Calculated properties

We ran r2SCAN on LaPtZn2 (space group Cmcm) and found that its intensity reflection coefficient at 450 nm is 54 %, its intensity reflection coefficient at 550 nm is 55 %, its intensity reflection coefficient at 633 nm is 53 % and its intensity reflection coefficient at 650 nm is 52 %.

When antimony sulfobromide (SbSBr) (space group #62) is calculated with r2SCAN + spin-orbit coupling, the valence-band spin-splitting energy is 0.00 meV, the linear-in-k valence-band spin-splitting parameter is 0.00 eV Å, the conduction-band spin splitting is 0.00 meV and the spin-splitting coefficient α_CB is 0.00 eV Å.

We ran r2SCAN on lithium hafnium iridium germanide (LiHfIrGe) (space group #216) (+3% [001]/[110] shear strain) and found that its energy relative to the unstrained structure is 4.608 meV atom⁻¹ and its τ_shear is 3.273 GPa.

We ran r2SCAN on barium iron nitride (BaFeN3) (space group #26) and found that its hull distance is 109 meV atom⁻¹, its energy of cohesion is 4.64 eV/atom and its density ρ is 4.45 g/cm³.

We ran r2SCAN on the (111) facet of yttrium zinc germanide (Y2Zn3Ge) (space group #69) (2 Zn termination above 2 Y) and found that its Zn surface-atom displacement along the outward normal, referenced to the slab center is -0.20 angstrom.

We ran PBEsol+DMFT on vanadium selenide (V2Se3) (space group #2) (remark: not the ground state) and found that its max. long-lived d moment (PM state) is 2.319 μ_B, its largest instantaneous d-shell moment m_inst is 2.658 μ_B and its quasiparticle mass enhancement 1/Z is 3.452.

When amorphous In20Ge6Sb21Se53 (at.%) is calculated with r2SCAN+rVV10 (remark: a learned potential made the glass), the harmonic specific heat at 500 K is 0.260 kJ/(kg K) and the harmonic specific heat at 600 K is 0.261 kJ/(kg K).

When amorphous Ge13Te37Se50 (at.%) is calculated with r2SCAN+rVV10 (remark: a learned potential made the glass), the harmonic specific heat at 100 K is 0.195 kJ/(kg K), the harmonic specific heat at 150 K is 0.224 kJ/(kg K), the harmonic specific heat at 200 K is 0.238 kJ/(kg K), the harmonic specific heat at 250 K is 0.245 kJ/(kg K), the harmonic specific heat at 300 K is 0.249 kJ/(kg K) and the harmonic specific heat at 400 K is 0.253 kJ/(kg K).

When titanium chromium silicide (TiCrSi4) (space group #3) is calculated with r2SCAN, the mean Bader charge on titanium atoms is 1.22 e, the mean Bader charge on chromium atoms is 0.52 e and the mean Bader charge on silicon atoms is -0.43 e.

When Al substituting for Hf in hafnium tin oxide (HfSnO4) (space group #65) is calculated with r2SCAN with HSE06 band edges (remark: further charges may be stable), the transition level ε(0/-) measured from the VBM is 1.06 eV and the transition level ε(0/-) measured down from the CBM is 3.06 eV.

When SrTa2P2O11 (space group Cm) is calculated with PET-MAD-S 1.6 (machine-learned potential) (remark: without LO-TO splitting), the ω_max(Γ) is 1158 cm⁻¹.

We ran r2SCAN+rVV10 on the Ni-Pt compound Ni4Pt5 (space group #139) and found that its compression modulus is 249 GPa.

When CsLi2(NH2)3 (space group Cmcm) is calculated with r2SCAN+rVV10, the modulus of volume elasticity is 23 GPa.

We ran r2SCAN on the Sc-Co-Ir-Cu compound Sc4Co2IrCu (space group #166) and found that its mean Bader charge on scandium atoms is 1.51 e, its mean Bader charge on cobalt atoms is -1.14 e, its mean Bader charge on iridium atoms is -2.37 e and its mean Bader charge on copper atoms is -1.38 e.

When a neutral Ru-on-Rh antisite (site 2 of 2) in Ru2Rh3CoAl6 (space group I4/mmm) (24-atom cell, from the pure elements) is calculated with LAK (remark: doubtful: it includes the strain energy of another functional's geometry), the energy of formation is 0.6 eV.

We ran r2SCAN+rVV10 on C2/c BiVO4 (010)/P6_3/mmc YCuO2 (10-10) and found that its interfacial work of separation is 1.18 J m-2, its shortest film–substrate distance is 2.28 angstrom and its interface dipole potential is 1.24 eV.